Calculated properties

compound	space group	system	method	remark	highest stable charge [e]
zinc-blende Si0.5Ge0.5	No. 216	(C_Si–F_i) defect complex, ordered arrangement of the alloy atoms	HSE06 hybrid DFT	C_Si–F_i(+1) can rearrange into a lower defect; shallow levels aren't counted	1